Cu₂MgSnTe₄ (I4̄2m, tetragonal), V_Cu center; DD-RSH-CAM; transition level above valence band (0/-1) 0.06 eV; transition level below conduction band (0/-1) 1.11 eV
Sr₂Ca₃Sb₃ (P6₃/mcm, hexagonal); r2SCAN+rVV10; nearest neighbours (Ca–Sb) 3.11 Å; nearest neighbours (Sr–Sb) 3.39 Å
Ba₂TeSe₃ (Immm, orthorhombic); r2SCAN with spin–orbit coupling (remark: The undoped crystal's own electrons and holes change the coefficient by 10 μV/K or more up to 10²¹ per cm³ at 300 K, up to 10²¹ at 600 K and up to 10²¹ at 900 K, and the second set's often at heavier doping and lower temperature too. Those values, of which some even have their sign reversed, hang on the overlap, and on giving electrons and holes the same relaxation time. r2SCAN can close a real gap. HSE06 gives these bands no gap); undoped conductivity over relaxation time (a, 300 K) 56 ×10¹⁸ per Ω m s; undoped conductivity over relaxation time (a, 600 K) 55 ×10¹⁸ per Ω m s; undoped conductivity over relaxation time (a, 900 K) 54 ×10¹⁸ per Ω m s; undoped conductivity over relaxation time (b, 300 K) 720 ×10¹⁸ per Ω m s; undoped conductivity over relaxation time (b, 600 K) 740 ×10¹⁸ per Ω m s; undoped conductivity over relaxation time (b, 900 K) 740 ×10¹⁸ per Ω m s
Sc4In3N7 (I4/mmm); LDA; hole mass (harmonic mean over directions) 0.489 m_e
NaBa3Gd3Si6O20 (Ama2); HSE06; theoretical least direct gap 6.46 eV
C9H12N6OS (P-1); r2SCAN+rVV10; volume 9.4 Å³/atom
RhPdZnSn (F4̄3m, cubic); r²SCAN; absorption of a small sphere in water (400 to 700 nm) 23 μm²/μm³; absorption of a small sphere in water (700 to 1350 nm) 9.2 μm²/μm³
ZnCd₅Se₃S₃ (Pm, monoclinic); PBEsol (remark: doubtful); mean electronic relative permittivity 7.660; long-wavelength refractive index (mean over directions) 2.768
Fe₇Al (I4/mmm, tetragonal); r²SCAN; magnetisation 2.16 T; spin polarisation at Fermi level -27 %
Sc3Ni6In2 (Im-3m); r²SCAN; permittivity at 633 nm (ε1) -9.9; permittivity at 633 nm (ε2) 23
Eu(OH)Br·2H₂O (P4/nmm, tetragonal); r2SCAN+rVV10; nearest neighbours (O–H) 0.96 Å; nearest neighbours (Eu–O) 2.63 Å; nearest neighbours (Eu–Br) 3.17 Å
Hf₄AgAuN₂ (Amm2, orthorhombic); r²SCAN; reflectance (450 nm) 51 %; reflectance (550 nm) 55 %; reflectance (633 nm) 56 %; reflectance (650 nm) 56 %
MgCdTe₂ (Pmc2₁, orthorhombic), (010) slab, terminated by MgTe over CdTe, from the bulk band edges; r2SCAN+rVV10; surface ionization energy 5.83 eV
CsRb2OsCl8 (P2/m); r2SCAN+rVV10; theoretical band gap 0.00 eV
W5Nb3 (P-4m2); PBEsol; formation energy 0.16 eV/atom
AgH₃NBr (P2₁/m, monoclinic); r2SCAN+D3(BJ) (remark: doubtful: it includes the strain energy of another functional's geometry); formation energy -0.47 eV/atom
Fe₇Ni (Im3̄m, cubic); r²SCAN; mean ε2 of the transitions between bands from 800 to 2500 nm 31.6; mean absorption of a small sphere in water from 700 to 1350 nm 5.3 μm² per μm³; mean absorption of a small sphere in water from 400 to 700 nm 15.3 μm² per μm³
Sr₃Pm₂UP₆ (C2/m, monoclinic); r2SCAN+rVV10; distance to the next valence band 0.17 eV
L21 Fe₂CrGa; r²SCAN; interband ε2 (3 eV) 19; interband ε2 (5 eV) 7.8
Si₂BAs (I4̄2d, tetragonal), temp. 600 K; r²SCAN; lattice thermal conductivity 37 W/(m K); isotopically pure lattice thermal conductivity 37 W/(m K); lattice thermal conductivity in 100 nm grains 15 W/(m K); lattice thermal diffusivity 16 mm²/s; isochoric heat capacity 2.34 MJ/(m³ K); heat capacity weighted anharmonic linewidth percent of frequency 0.51
Ni₃RhSi₄ (Pm, monoclinic); r²SCAN; bulk modulus 189 GPa
Ga₅N₃O₃ (Pmm2, orthorhombic); PBEsol; mean electronic relative permittivity 4.691; long-wavelength refractive index (mean over directions) 2.166
CaScMgPt₂ (I4̄m2, tetragonal); r²SCAN; elastic constant (C11) 108 GPa; elastic constant (C12) 65.2 GPa; elastic constant (C13) 73.2 GPa; elastic constant (C33) 163 GPa; elastic constant (C44) 20.3 GPa; elastic constant (C66) 45.7 GPa
monoclinic InSe (C2/m, monoclinic); r2SCAN+rVV10; shear modulus 18 GPa; Young's modulus 46 GPa